crystal	symmetry	theory	result
monoclinic Cs2SnBi2	C2/m	r²SCAN+rVV10	unit cell volume (20 atoms) 856.0 Å³
Co2Nb4S13	C2/m	r²SCAN+rVV10	volume of the conventional unit cell 723.5 Å³; number of atoms in the cell 38
hexagonal TaN	P63/mmc	DFT (PBEsol)	volume of the conventional unit cell (4 atoms) 41.86 Å³
K2BiIO6	R-3	DFT (PBE)	cell volume (hexagonal axes) 457.2 Å³; number of atoms in the cell 30
cubic SmRh3C	Pm-3m	r2SCAN meta-GGA	volume of the conventional unit cell 73.00 Å³; number of atoms in the cell 5; volume per atom 14.60 Å³
Tl2SrCl4	I4/mmm	r2SCAN meta-GGA	cell volume (Z = 2) 409.1 Å³; volume per atom 29.22 Å³
Pd2InGa	P4/mmm	vdW-DF-cx	cell volume 64.93 Å³; number of formula units Z 1
orthorhombic TiCl2F	Immm	r²SCAN+U	volume of the unit cell 171.6 Å³; number of atoms in the cell 8